Computed values

[r²SCAN] Sc3P2S [P-3m1]: resistivity at 300 K of a square wire 8 nm wide in r2SCAN = 37.1 μΩ cm